Calculated properties

Y2SnSi [P21/m] was studied in DFT (r2SCAN), where its elastic constant (C46) equals 19.3 GPa.

L12 TiZn3 [#221] was studied in DFT (r2SCAN), where its elastic constant (C11) equals 134 GPa, its elastic constant (C12) equals 101 GPa and its elastic constant (C44) equals 85.9 GPa.

Within DFT (r2SCAN), monoclinic Ga3GePd2Sc2 [#8] is found to have an elastic constant (C44) of 83.0 GPa, an elastic constant (C55) of 72.5 GPa, an elastic constant (C66) of 43.5 GPa, an elastic constant (C15) of -0.2 GPa, an elastic constant (C25) of 3.6 GPa and an elastic constant (C35) of 2.1 GPa.

Within DFT (r2SCAN), orthorhombic ScZn2 [#74] is found to have an elastic constant (C11) of 182 GPa, an elastic constant (C12) of 52.0 GPa, an elastic constant (C13) of 44.1 GPa, an elastic constant (C22) of 119 GPa, an elastic constant (C23) of 64.9 GPa and an elastic constant (C33) of 166 GPa.

monoclinic SSe3Sr4 [#13] was studied in r2SCAN+rVV10, where its elastic constant (C46) equals 11.9 GPa.

trigonal Ba2In6Pt [#164] was studied in DFT (r2SCAN) (remark: elastically unstable), where its elastic constant (C11) equals 20.1 GPa, its elastic constant (C12) equals 47.0 GPa, its elastic constant (C13) equals 36.6 GPa, its elastic constant (C33) equals 78.3 GPa, its elastic constant (C44) equals 8.0 GPa and its elastic constant (C14) equals -19.2 GPa.

colquiriite AlCaF6Li was studied in DFT (r2SCAN), where its elastic constant (C11) equals 124 GPa, its elastic constant (C12) equals 45.9 GPa, its elastic constant (C13) equals 54.8 GPa, its elastic constant (C33) equals 112 GPa, its elastic constant (C44) equals 53.7 GPa and its elastic constant (C15) equals 19.9 GPa.

triclinic Hf3O12Sr4Ti [#2] was studied in DFT (r2SCAN), where its elastic constant (C24) equals -1.4 GPa, its elastic constant (C25) equals 0.1 GPa, its elastic constant (C26) equals 0.5 GPa, its elastic constant (C34) equals 1.1 GPa, its elastic constant (C35) equals -7.2 GPa and its elastic constant (C36) equals 4.5 GPa.

Within DFT (r2SCAN), Ga3Al2 [P-1] is found to have an elastic constant (C24) of -0.1 GPa, an elastic constant (C25) of 4.4 GPa, an elastic constant (C26) of -1.5 GPa, an elastic constant (C34) of 1.1 GPa, an elastic constant (C35) of 0.4 GPa and an elastic constant (C36) of 2.6 GPa.

monoclinic NSnSr2Zn [#11] was studied in r2SCAN+rVV10, where its elastic constant (C44) equals 35.6 GPa, its elastic constant (C55) equals 19.9 GPa, its elastic constant (C66) equals 28.4 GPa, its elastic constant (C15) equals 4.1 GPa, its elastic constant (C25) equals 1.4 GPa and its elastic constant (C35) equals -2.0 GPa.

tetragonal Ag3Au4Mn [#139] was studied in DFT (r2SCAN), where its elastic constant (C11) equals 151 GPa, its elastic constant (C12) equals 105 GPa, its elastic constant (C13) equals 116 GPa, its elastic constant (C33) equals 154 GPa, its elastic constant (C44) equals 50.3 GPa and its elastic constant (C66) equals 27.0 GPa.

monoclinic Ca2Ga3Ir2Zn [#8] was studied in DFT (r2SCAN), where its elastic constant (C46) equals 4.7 GPa.

Within r2SCAN+rVV10, monoclinic AsSc4Te4 [#12] is found to have an elastic constant (C44) of 35.1 GPa, an elastic constant (C55) of 38.0 GPa, an elastic constant (C66) of 47.1 GPa, an elastic constant (C15) of 0.1 GPa, an elastic constant (C25) of -5.9 GPa and an elastic constant (C35) of 15.1 GPa.

Within DFT (r2SCAN), orthorhombic K3O4P [#62] is found to have an elastic constant (C11) of 66.8 GPa, an elastic constant (C12) of 28.9 GPa, an elastic constant (C13) of 36.2 GPa, an elastic constant (C22) of 65.4 GPa, an elastic constant (C23) of 28.6 GPa and an elastic constant (C33) of 65.0 GPa.

Within r2SCAN+rVV10, Ba2Sr3LaTe6 [C2/m] is found to have an elastic constant (C44) of 41.5 GPa, an elastic constant (C55) of 18.4 GPa, an elastic constant (C66) of 15.4 GPa, an elastic constant (C15) of 11.6 GPa, an elastic constant (C25) of -6.5 GPa and an elastic constant (C35) of -5.0 GPa.

rhombohedral CuGe4Ni2 [#166] was studied in DFT (r2SCAN), where its elastic constant (C11) equals 177 GPa, its elastic constant (C12) equals 101 GPa, its elastic constant (C13) equals 78.4 GPa, its elastic constant (C33) equals 217 GPa, its elastic constant (C44) equals 50.6 GPa and its elastic constant (C14) equals -0.8 GPa.